{"formula": "W2TiHf2N5", "sg": "Imm2", "xc": "PBEsol+DMFT", "electronic specific heat coefficient Cel/T [mJ/(mol K²)]": 8.85}
{"formula": "Cr4SiSe8", "sg": "F-43m", "xc": "r2SCAN", "heat capacity Cv at 50 K [J/(mol K)]": 81, "heat capacity Cv at 100 K [J/(mol K)]": 188, "heat capacity Cv at 200 K [J/(mol K)]": 274, "heat capacity Cv at 298 K [J/(mol K)]": 300, "heat capacity Cv at 600 K [J/(mol K)]": 318, "heat capacity Cv at 1000 K [J/(mol K)]": 322}